Computed values

Compound; Symmetry; Method; Elastic constant (C46) [GPa]
La2Cu2O5; C2/m; r2SCAN; -29.5